## HfTiMnRu [F-43m]
DFT-r2SCAN results
magnetisation μ0M: 0.13 T
electron spin polarisation at εF: -75 %